DFT results

LDA run on NaCl-type TlI finished: unit cell volume (Z = 4) = 305.1 Å³